First-principles data

compound, symmetry, method, result
Fe6CuSn4, R-3m, DFT-PBEsol, conventional cell volume (hexagonal axes) 493.0 Å³; number of formula units Z 3; volume per atom 14.94 Å³
Al3SbAs2, P3m1, DFT-PBE, conventional cell volume (6 atoms) 154.2 Å³